DFT results

formula & space group & theory & result \\
\hline
tetragonal In$_{2}$AsSb & P$\bar{4}$m2 & PBE+D3 & volume of the conventional unit cell 129.9 Å³; number of atoms in the cell 4 \\
ScCuOS & P4/nmm & PET-OMat-S (machine-learned potential) & volume of the conventional unit cell (Z = 2) 110.4 Å³ \\
monoclinic CsI$_{2}$ & C2/m & PBE0 & volume of the conventional unit cell 715.3 Å³; number of atoms in the cell 12 \\
rhombohedral SnC & R$\bar{3}$m & GGA-PBE & volume of the conventional unit cell (hexagonal axes, Z = 6) 209.2 Å³ \\
fluorite-type SiO$_{2}$ & - & r2SCAN meta-GGA & volume of the conventional unit cell 93.04 Å³; number of formula units Z 4 \\
tetragonal AlAgO$_{2}$ & P4$_{2}$/mcm & r2SCAN meta-GGA & volume of the conventional unit cell 114.6 Å³; number of formula units Z 2 \\
monoclinic Pb$_{5}$Ge$_{7}$ & C2 & GGA-PBEsol & volume of the conventional unit cell 602.9 Å³; number of atoms in the cell 24 \\
cubic perovskite NiLaO$_{3}$ & - & GGA-PBEsol & volume of the conventional unit cell 54.03 Å³; number of formula units Z 1; volume per atom 10.81 Å³ \\